compound & symmetry & case & theory & remark & result \\
\hline
Fe6GeSi & P4/mmm & - & r²SCAN & - & dip position in the reflection spectrum 740 nm; reflectivity at the dip wavelength 58 % \\
Bi2TeS2 & R3m & - & r2SCAN and r2SCAN+rVV10 & - & refractive index n⊥ for polarisation normal to c 4.160; n (E ∥ c) 3.221 \\
non-crystalline Si–C–H (88 at.% Si, 7 at.% C and 5 at.% H, mass density 2.243 g cm⁻³) & - & - & r2SCAN+rVV10 & a learned potential made the glass & harmonic heat capacity at 100 K 0.294 J/g·K; harmonic heat capacity at 150 K 0.465 J/g·K; harmonic heat capacity at 200 K 0.593 J/g·K; harmonic heat capacity at 250 K 0.683 J/g·K; harmonic heat capacity at 300 K 0.746 J/g·K; harmonic heat capacity at 400 K 0.823 J/g·K \\
GaAlSe2 & P-6m2 & (0001) biaxial strain, ε = -3% & PBEsol+D3(BJ) & - & hole effective mass (harmonic mean over directions) 0.326 m₀; strain energy 17.28 meV/atom; average in-plane normal stress (+ tensile, − compressive) -4.047 GPa \\
Tl3WO3F3 & R3 & at 8 GPa & PBEsol & - & electron effective mass 0.65 m₀ \\
Ti4RhBi2 & I4/mcm & - & r²SCAN & - & principal component of the electric field gradient at the titanium site 2.96 ×10²¹ V/m²; EFG asymmetry parameter η at the Ti site 0.10; unsigned quadrupole coupling constant (QCC) of Ti 17.7 MHz; highest NQR transition frequency for Ti 3.79 MHz; principal component of the electric field gradient at the rhodium site -4.14 ×10²¹ V/m²; EFG asymmetry parameter η at the Rh site 0.00 \\
AgCu2TaSe4 & P-42m & N substituting for Se, at the defect's most favorable μ limit & r2SCAN+rVV10 with HSE06 band edges & further charges may be stable & ΔHf (EF = E_VBM + Eg/2) 2.32 eV \\
HfZrRh2As2 & R3m & using the HfZrRh2Sb2 cell parameters & r²SCAN & - & mean NN distance 2.701 angstrom; avg. NN distance at the As site (4 neighbors) 2.719 angstrom \\
Na2LiVBr6 & R3 & - & r2SCAN+U+rVV10 & - & electron effective mass mn* (density of states) 2.6 m₀; NC (300 K) 1e+20 cm^-3; energy offset of the next same-spin conduction band 1.34 eV; ΔE from CBM to opposite-spin CBM 1.29 eV; hole mass 5.0 m₀; hole DOS effective mass 7.5 m₀ \\
MgAu3Zn2 & P4/mmm & - & r²SCAN & - & g(EF) 0.23 per eV per atom \\
V6NiPd & Pm-3 & - & r²SCAN & - & interband imaginary permittivity ε″ at 3 eV 18; interband imaginary permittivity ε″ at 5 eV 9.4 \\
InAsSe3 & C2/m & - & r2SCAN+rVV10 & - & formation energy per atom -0.40 eV/atom \\